cubic F₆InKRb₂ was studied in MACE-MPA-0 (machine-learned potential), where its volume of the unit cell (Z = 4) equals 805.4 Å³.

cubic Ga₄Mn (space group Im3̄m, No. 229) was studied in r2SCAN, where its volume of the unit cell (10 atoms) equals 172.7 Å³.

Within r2SCAN+rVV10, orthorhombic SeSi₄ (space group Cmcm, No. 63) is found to have a cell volume V of 433.2 Å³ and a number of atoms in the cell of 20.

rhombohedral As₂FeGaO₆ (space group R3, No. 146) was studied in MACE-MPA-0 (machine-learned potential), where its volume of the conventional unit cell (hexagonal axes) equals 408.7 Å³, its number of formula units Z equals 3 and its volume per atom equals 13.62 Å³.